MgAgAl4 [C2/m] | MACE-MPA-0 (machine-learned potential) | lowest q = 0 optical phonon frequency ν_opt (minus sign if imaginary): 72.99 cm^-1
1T-HfSe2 [P-3m1], -1.6% uniaxial strain along [1-100] | HSE06+D3 | lowest q = 0 optical phonon frequency ν_opt (minus sign if imaginary): 104.5 cm^-1
Zr3MnO [Pm-3m] | PBEsol+U (remark: doubtful) | lowest q = 0 optical phonon frequency ν_opt (minus sign if imaginary): 153.7 cm^-1
PbGe2Si5 [Pmm2] | GFN1-xTB (tight binding) | lowest q = 0 optical phonon frequency ν_opt (minus sign if imaginary): 26.44 cm^-1
CsRbSbF5 [Amm2], -0.8% biaxial strain in the (100) plane | DFT-r2SCAN | lowest q = 0 optical phonon frequency ν_opt (minus sign if imaginary): 27.55 cm^-1 | mean high-frequency relative permittivity: 2.373 | orientationally averaged refractive index in the long-wavelength limit: 1.540
ordered HgSe0.6Te0.4 [Imm2] | Stillinger-Weber (force field) | lowest q = 0 optical phonon frequency ν_opt (minus sign if imaginary): 34.25 cm^-1
Na2CdSTe [P3m1] | DFT-HSE06 | lowest q = 0 optical phonon frequency ν_opt (minus sign if imaginary): 74.29 cm^-1
Sc3CoIn2 [P4/mmm] | DFT-PBEsol | lowest q = 0 optical phonon frequency ν_opt (minus sign if imaginary): 75.23 cm^-1
ordered Ga0.4Al0.6N [R3m] | DFT-r2SCAN | lowest q = 0 optical phonon frequency ν_opt (minus sign if imaginary): 97.56 cm^-1 | mean κ_lat (T = 300 K): 133.6 W/mK | phonon thermal conductivity perpendicular to the c-axis at 300 K: 160.4 W/mK | mean phonon thermal conductivity κ_ph at 300 K, excluding phonon-isotope scattering: 143.0 W/mK
ordered Cd0.25Zn0.75Se0.25Te0.75 [R3m], at 2 GPa | DFT-PBEsol | lowest q = 0 optical phonon frequency ν_opt (minus sign if imaginary): 27.77 cm^-1
InSbO3 [R3m] | PET-OMat-S (machine-learned potential) | lowest q = 0 optical phonon frequency ν_opt (minus sign if imaginary): 128.8 cm^-1
Ba2YNbO6 [Fm-3m], +0.8% biaxial strain in the (001) plane | DFT-r2SCAN | lowest q = 0 optical phonon frequency ν_opt (minus sign if imaginary): -78.90 cm^-1
SrMn2NAs [Cmcm], on the lattice of CaMn2NAs | DFT-r2SCAN | lowest q = 0 optical phonon frequency ν_opt (minus sign if imaginary): 119.6 cm^-1
LiMgSeCl [R3m] | PET-OMAD-S (machine-learned potential) | lowest q = 0 optical phonon frequency ν_opt (minus sign if imaginary): 60.36 cm^-1 | mean κ_lat (T = 300 K): 3.722 W/mK | phonon thermal conductivity perpendicular to the c-axis at 300 K: 4.204 W/mK | c-axis κ_lat at 300 K: 2.758 W/mK | mean phonon thermal conductivity κ_ph at 300 K, excluding phonon-isotope scattering: 3.796 W/mK
CaLaZnNbO6 [P1] | SevenNet-0 (machine-learned potential) | lowest q = 0 optical phonon frequency ν_opt (minus sign if imaginary): 30.66 cm^-1
KGaSi [P6_3/mmc] | PET-MAD-S 1.6 (machine-learned potential) | lowest q = 0 optical phonon frequency ν_opt (minus sign if imaginary): 56.28 cm^-1